First-principles data

Sr3Ag4Sb4 in Immm by r2SCAN+rVV10 => states at Fermi level with spin-orbit coupling 0.15 per eV per atom